Calculated properties

Pd3MgY2 (P-3m1) by DFT-r2SCAN -> σ_abs/V for a small spherical nanoparticle in water at λ = 400–700 nm 37 μm²/μm³, σ_abs/V for a small spherical nanoparticle in water at λ = 700–1350 nm 3.5 μm²/μm³
Ni2TiSi3 (I4/mmm) by DFT-r2SCAN -> Re εr at 633 nm wavelength 3.0, imaginary part of the relative permittivity at 633 nm 23
Sc2LiI6 (P-1) by r²SCAN+rVV10 -> ionisation energy I of the free-standing layer 4.34 eV, E_vac − E_CBM (monolayer) 3.77 eV, monolayer thickness between outermost atomic centers 3.81 angstrom, bulk interlayer spacing 6.97 angstrom, closest atomic contact between neighboring layers 4.17 angstrom
FeScGaAlN4 (P3m1) by DFT-r2SCAN -> mass per unit volume 4.69 g/cc, signed distance to the hull of all other phases (positive above) 89 meV atom⁻¹
wolframite InTaO4 (P2/c) by DD-r²SCANH with spin-orbit coupling -> computed bandgap energy 6.22 eV
Ga3InZn4La2 (P-4m2) by DFT-r2SCAN -> σ_abs/V for a small spherical nanoparticle in water at λ = 400–700 nm 12 μm²/μm³, σ_abs/V for a small spherical nanoparticle in water at λ = 700–1350 nm 5.2 μm²/μm³
Sr (Fm-3m) by BLYP -> computed bandgap energy 0.00 eV [experiment: band gap = 0 eV (fcc, a metal, no gap)]
PdSrF6 (Fm-3m), +1% biaxial strain in the (001) plane by PET-MAD-S 1.6 (machine-learned potential) -> minimum optical phonon frequency ω_min at the Γ point (imaginary modes negative) -89.53 1/cm